First-principles data

Ir1 Ta3 Zr2 (P63/mmc, No. 194), (10-10)-oriented surface, terminated by Zr2Ta over 2 Ta; r2SCAN; E_surf 2.52 J m-2
MgPb3S4 (R-3m), (11-20) surface, 10.1 Å film; HSE06; calculated min. direct gap 1.095 eV
B5 Bi3 O12 (Pnma, No. 62), Si substituting for B (SiB), site 4c at 0.2 0.25 0.99; r2SCAN+rVV10 with HSE06 band edges; emission bandwidth at 300 K for hole capture by a center of charge 0 0.77 eV
La2PdAgGe2 (P-6m2), (11-20) surface, 6.6 Å film; r2SCAN+D3(BJ)+SOC; calculated bandgap 0.00 eV
P63/mmc InGaO3 (10-12)/Pmn21 Ag3PS4 (100); r2SCAN+rVV10 with HSE06 band edges; valence-band offset (InGaO3 minus Ag3PS4) -2.26 eV; conduction-band offset (InGaO3 minus Ag3PS4) -1.26 eV
Li1 O1 Rb1 (Pnma, No. 62); HSE06; calculated minimum direct energy gap 3.90 eV; calculated E_g (with SOC) 3.85 eV
F6 Fr2 Pa1 (P-3m1, No. 164); r2SCAN shifted to the HSE06 gap; long-wavelength refractive index 1.56; high-frequency dielectric constant ε_∞ 2.42; refractive index n (λ = 589 nm) 1.57; optical anisotropy Δn in the long-wavelength limit 0.019; birefringence (λ = 589 nm) 0.018; Abbe number 60
Co1 Mn1 Sn1 (Pmmn, No. 59); r2SCAN; formation energy -0.02 eV atom⁻¹